compound & symmetry & method & remark & result \\
\hline
monoclinic BaO₈P₂Se & C2/m, no. 12 & SevenNet-0 (machine-learned potential) & - & cell volume 346.4 Å³; number of atoms in the cell 24 \\
trigonal HfPtS₆Ti & P3m1, no. 156 & r²SCAN+D3(BJ) & - & cell volume (Z = 1) 180.7 Å³; volume per atom 20.08 Å³ \\
tetragonal AuPd₂Sn & P4/mmm, no. 123 & PET-OMat-S (machine-learned potential) & - & cell volume 69.21 Å³; number of formula units Z 1 \\
cubic NTb & Fm-3m, no. 225 & r²SCAN+D3 & - & cell volume (Z = 4) 118.4 Å³ \\
rhombohedral CuZn & R-3m, no. 166 & SevenNet-0 (machine-learned potential) & - & cell volume (hexagonal axes, 6 atoms) 77.86 Å³; volume per atom 12.98 Å³ \\
cubic NTa & Pm-3m, no. 221 & DFT-LDA & - & cell volume (Z = 3) 73.09 Å³ \\
orthorhombic CdKSb & Pnma, no. 62 & DFT (PBE) & - & cell volume 377.0 Å³; number of formula units Z 4; volume per atom 31.42 Å³ \\
tetragonal CaSi₂Zn₂ & P4/nmm, no. 129 & DFT (r2SCAN) & - & cell volume (10 atoms) 179.1 Å³; volume per atom 17.91 Å³ \\
CsBaPO4 & P21/m & DFT (r2SCAN) & - & cell volume 285.2 Å³; number of atoms in the cell 14 \\
tetragonal N₂Nb₄Sc₄Ti & I4/mmm, no. 139 & DFT (r2SCAN) & - & cell volume 363.2 Å³; number of atoms in the cell 22 \\
LiNO3 & R-3c & rev-vdW-DF2 & - & cell volume (hexagonal axes, Z = 6) 287.4 Å³; volume per atom 9.580 Å³ \\
PtO2 & R-3m & r²SCAN+D3(BJ) & - & cell volume (hexagonal axes, Z = 3) 107.3 Å³; volume per atom 11.93 Å³ \\
Y2MnSn2 & C2/m & DFT (r2SCAN) & - & cell volume 499.4 Å³; number of formula units Z 4 \\
hexagonal Mn₄NiSb₄ & P6₃/mmc, no. 194 & DFT (r2SCAN) & - & cell volume (18 atoms) 353.9 Å³; volume per atom 19.66 Å³ \\
orthorhombic Sc₂Se₃ & Pnma, no. 62 & vdW-DF3-opt1 & - & cell volume (Z = 4) 411.3 Å³ \\
CaPtAs2O8 & C2/m & SevenNet-l3i5+D3(BJ) (machine-learned potential) & - & cell volume (24 atoms) 316.6 Å³; volume per atom 13.19 Å³ \\
rhombohedral Ca₂Cu₃Si & R-3m, no. 166 & HISS & - & cell volume (hexagonal axes, Z = 3) 319.3 Å³ \\
monoclinic PaSe₆Tl₂Y₂ & C2/m, no. 12 & r²SCAN+rVV10 & - & cell volume (22 atoms) 686.4 Å³ \\
cubic Mn₃NOs & Pm-3m, no. 221 & DFT (r2SCAN) & - & cell volume (Z = 1) 59.70 Å³ \\
Ge3Si2 & R-3m & CAM-B3LYP & - & cell volume (hexagonal axes) 648.5 Å³; number of formula units Z 6 \\
rhombohedral LiMnO₄P & R-3, no. 148 & DFT (PBE) & not the ground state & cell volume (hexagonal axes, 42 atoms) 511.0 Å³; volume per atom 12.17 Å³ \\
rhombohedral AsBa₃Ca₃P₅ & R3, no. 146 & DFT (r2SCAN) & - & cell volume (hexagonal axes, 36 atoms) 1063 Å³ \\
tetragonal AsRh₂SbZr₂ & P-4m2, no. 115 & hybrid DFT (HSE06) & - & cell volume 116.8 Å³; number of formula units Z 1 \\
tetragonal CsI₃Sn & P4/mbm, no. 127 & DFT (PBE) & - & cell volume 489.3 Å³; number of atoms in the cell 10 \\
tetragonal Fe₂Mn & I4/mmm, no. 139 & MEAM (force field) & - & cell volume (6 atoms) 71.90 Å³ \\
PmCu2BS4 & P3121 & DFT (r2SCAN) & - & cell volume 415.0 Å³; number of atoms in the cell 24 \\
tetragonal Ge₄Se₃SnTe₂ & I4mm, no. 107 & DFT (r2SCAN) & - & cell volume 518.0 Å³; number of formula units Z 2 \\
tetragonal CoH₆V₂ & I4/mmm, no. 139 & DFT (r2SCAN) & - & cell volume 113.0 Å³; number of formula units Z 2 \\
orthorhombic FeGe₂Pt & Pmc2₁, no. 26 & DFT (r2SCAN) & - & cell volume 120.9 Å³; number of formula units Z 2; volume per atom 15.11 Å³ \\
tetragonal AgMg₂NaP & P4/nmm, no. 129 & r²SCAN+rVV10 & - & cell volume 200.2 Å³; number of formula units Z 2; volume per atom 20.02 Å³ \\
orthorhombic BeCaRh & Pnma, no. 62 & DFT (PBE) & - & cell volume 208.2 Å³; number of atoms in the cell 12; volume per atom 17.35 Å³ \\
C14 Laves phase ScTc₂ & P6₃/mmc, no. 194 & DFT (r2SCAN) & - & cell volume 201.2 Å³; number of atoms in the cell 12 \\